Computed values

r²SCAN+rVV10 gives K<sub>3</sub>Pm<sub>2</sub>YSe<sub>6</sub> (C2/m, no. 12) an electron density-of-states effective mass of 1.4 m0, a CB effective density of states at 300 K of 4e+19 cm^-3, a splitting between the lowest and second-lowest conduction bands of 0.36 eV, a hole mass of 0.73 m0, a hole density-of-states effective mass of 1.4 m0 and a hole effective density of states (Nv) at 300 K of 4.1e+19 cm^-3. r²SCAN with HSE06 band edges predicts that a Bi-site vacancy (V<sub>Bi</sub>) in half-Heusler DyPdBi has a number of unpaired spins in charge state +1 of 0.00 and a number of unpaired spins in charge state 0 of 1. r²SCAN+rVV10 predicts that a (101) slab of HgGeS (P2<sub>1</sub>/m, no. 11) has a γ<sub>surf</sub> of 0.24 J m⁻². r2SCAN meta-GGA gives MgTi<sub>4</sub>Se<sub>8</sub> (C2/m, no. 12) a K<sub>0</sub> of 45 GPa. r²SCAN+rVV10 gives Rb<sub>3</sub>PaTe<sub>4</sub> (Cmmm, no. 65) an electric field gradient (EFG) V<sub>zz</sub> at protactinium nuclei of -27.4 ×10²¹ V/m² and a η of the EFG at Pa of 0.59. r²SCAN+D3(BJ) predicts that a sheet of Ni3GaTe2 has a unit cell dimension a of 3.934 angstrom, an average nearest-neighbor distance of 2.445 angstrom and a thickness between the outermost atoms of 4.995 angstrom. As measured, Cu2O (cuprite, Pn-3m) has a surface electron affinity of 3.1 eV (300 K, approximate). HSE06 hybrid DFT predicts that the (101) surface of Cu2O (I41/amd) (ending in Cu over Cu and O, from the bulk band edges) has a conduction band minimum below the vacuum level of 4.32 eV. r2SCAN meta-GGA gives RbAgYF<sub>5</sub> (C2/c, no. 15) a Rb 4p electron count per atom (filled states) of 6.0, an occupied Rb 4p band center relative to the valence band maximum of -8.93 eV, an Ag 4d electron count per atom (filled states) of 9.9, an occupied Ag 4d band center relative to the valence band maximum of -0.74 eV, an Y 4d electron count per atom (filled states) of 1.0 and an occupied Y 4d band center relative to the valence band maximum of -4.04 eV. HSE06 hybrid DFT predicts that a Li-for-Ga substitution adjacent to a Ti-for-Ga substitution (Li<sub>Ga</sub>–Ti<sub>Ga</sub>) in beta-Ga<sub>2</sub>O<sub>3</sub> (C2/m, no. 12) has a (2+/1+) defect level above the top of the valence band of 0.52 eV, a (2+/1+) defect level below the bottom of the conduction band of 3.66 eV, a (1+/0) defect level above the top of the valence band of 1.00 eV, a (1+/0) defect level below the bottom of the conduction band of 3.18 eV, a (0/1-) defect level above the top of the valence band of 1.18 eV and a (0/1-) defect level below the bottom of the conduction band of 3.00 eV. r²SCAN+U+rVV10 gives MoBr<sub>2</sub>Cl (Pmmn, no. 59) an energy offset ΔE to the next same-spin valence band of 0.00 eV. DFT (PBEsol) predicts that RuCuZn<sub>2</sub> (Fm-3m, no. 225) (remark: without LO-TO splitting) has a highest phonon wavenumber at q = 0 (without LO–TO splitting) of 232 cm⁻¹. r²SCAN+U gives Pu2TiF8 (C2/m) an energy offset ΔE to the next same-spin valence band of 0.67 eV. vdW-DF2 gives V2GeC (P63/mmc) a heat of formation of -0.37 eV atom⁻¹. HSE06 hybrid DFT gives Ag<sub>2</sub>GaSnSe<sub>4</sub> (I-4, no. 82) a calculated band gap of 0.00 eV. r2SCAN meta-GGA gives MnFeAlSi (I-4m2, no. 119) a mean atomic volume of 12.3 Å3/atom. r²SCAN+rVV10 predicts that 2H-NbS<sub>2</sub> (P6<sub>3</sub>/mmc, no. 194) has a sliding energy barrier of 2.29 meV Å⁻² and an interlayer sliding barrier (at the harder gap if there are two) of 2.29 meV Å⁻².